{"formula": "monoclinic Cd3Pt6CoNi2", "sg": "C2/m", "xc": "DFT-PBEsol", "⟨dNN⟩ (Cd site, 12-fold coordination) [Å]": 2.757}